First-principles data

r²SCAN+D4 gives AsS3 (space group C2, monoclinic) a theoretical band gap of 2.26 eV.